Calculated properties

When MgHgP4 (space group Pc) is calculated with r2SCAN+rVV10, the cell volume is 273.6 Å³, the number of formula units Z is 2 and the volume per atom is 22.80 Å³.